Calculations on BeCrF6 [C2] with r2SCAN+U yield a magnetic moment of 2.0 μB per formula unit.
Calculations on the Rh-Tl-Bi compound Rh₃Tl₄Bi₂ [I4/mcm, no. 140] with DFT (r2SCAN) yield a magnetic moment of 0.00 μB per formula unit.
With DFT (LDA), we obtain for the Fe-Co-Ni compound FeCo₂Ni [C2/m, no. 12] (remark: another spin order may be lower) a magnetic moment of 6.41 μB per formula unit.
With DFT (LDA), we obtain for the barium germanide Ba₃Ge₅ [Cmcm, no. 63] a magnetic moment of 0.00 μB per formula unit.